Within r2SCAN, TlPrMo2O8 [P4/nnc] (at 300 K) is found to have a median mean free path of heat-carrying phonons of 2.7 nm, a median group velocity of heat-carrying phonons of 1.5 km s⁻¹ and a median phonon lifetime (heat-carrying modes) of 1.7 ps. Within r2SCAN, cubic erbium ruthenate [Fd-3m] (temperature: 300 K) is found to have a median mean free path of heat-carrying phonons of 65 nm, a median group velocity of heat-carrying phonons of 3.1 km s⁻¹ and a median phonon lifetime (heat-carrying modes) of 18 ps. Within r2SCAN, tetragonal palladium(II) sulfate [P4<sub>2</sub>/m] (temperature: 600 K) is found to have a median mean free path of heat-carrying phonons of 19 nm, a median group velocity of heat-carrying phonons of 2.5 km s⁻¹ and a median phonon lifetime (heat-carrying modes) of 6.9 ps. cubic Cs<sub>4</sub>SiTe<sub>4</sub> [P-43n] (temperature: 300 K) was studied in r2SCAN+rVV10, where its median mean free path of heat-carrying phonons equals 16 nm, its median group velocity of heat-carrying phonons equals 1.2 km s⁻¹ and its median phonon lifetime (heat-carrying modes) equals 11 ps. rhombohedral Sb<sub>2</sub>Te<sub>2</sub>S [R-3m] (temperature: 300 K) was studied in r2SCAN+rVV10, where its median mean free path of heat-carrying phonons equals 16 nm, its median group velocity of heat-carrying phonons equals 1.6 km s⁻¹ and its median phonon lifetime (heat-carrying modes) equals 11 ps. tetragonal NaGdO<sub>2</sub> [I4<sub>1</sub>/amd] (temperature: 300 K) was studied in r2SCAN, where its median mean free path of heat-carrying phonons equals 66 nm, its median group velocity of heat-carrying phonons equals 2.9 km s⁻¹ and its median phonon lifetime (heat-carrying modes) equals 30 ps. Within r2SCAN, monoclinic gadolinium zirconate [C2/m] (temperature: 300 K) is found to have a median mean free path of heat-carrying phonons of 34 nm, a median group velocity of heat-carrying phonons of 2.8 km s⁻¹ and a median phonon lifetime (heat-carrying modes) of 11 ps. Within r2SCAN+U+rVV10, rhombohedral Co<sub>3</sub>MnO<sub>8</sub> [R-3m] (temperature: 600 K) is found to have a median mean free path of heat-carrying phonons of 48 nm, a median group velocity of heat-carrying phonons of 5.0 km s⁻¹ and a median phonon lifetime (heat-carrying modes) of 7.8 ps. γ-sodium fluoroberyllate (temperature: 300 K) was studied in r2SCAN, where its median mean free path of heat-carrying phonons equals 10 nm, its median group velocity of heat-carrying phonons equals 2.7 km s⁻¹ and its median phonon lifetime (heat-carrying modes) equals 3.5 ps. rhombohedral GaSbO<sub>3</sub> [R-3] (temperature: 600 K) was studied in r2SCAN+rVV10, where its median mean free path of heat-carrying phonons equals 76 nm, its median group velocity of heat-carrying phonons equals 3.2 km s⁻¹ and its median phonon lifetime (heat-carrying modes) equals 23 ps. monoclinic ScWN<sub>3</sub> [P2<sub>1</sub>/m] (temperature: 600 K) was studied in r2SCAN, where its median mean free path of heat-carrying phonons equals 37 nm, its median group velocity of heat-carrying phonons equals 3.1 km s⁻¹ and its median phonon lifetime (heat-carrying modes) equals 10 ps. Within r2SCAN+rVV10, BaP4Te2 [Pnma] (at 600 K) is found to have a median mean free path of heat-carrying phonons of 8.3 nm, a median group velocity of heat-carrying phonons of 2.0 km s⁻¹ and a median phonon lifetime (heat-carrying modes) of 3.4 ps.